monoclinic zirconium(IV) oxide, at p = 3 GPa by DFT-PBE (remark: doubtful) => reciprocal of the direction-averaged inverse hole effective mass 2.732 m0